DFT-LDA run on monoclinic Ca2N2S in C2/c finished: volume of the unit cell (20 atoms) = 327.2 Å³
PW91 run on trigonal AlBNP in P3m1 finished: volume of the unit cell (Z = 1) = 47.04 Å³, volume per atom = 11.76 Å³
rev-vdW-DF2 run on MgGeIn2O5 in P3m1 finished: volume of the unit cell = 115.6 Å³, number of atoms in the cell = 9
GGA-PBEsol run on NbPt2Ni in I-4m2 finished: volume of the unit cell = 114.7 Å³, number of formula units Z = 2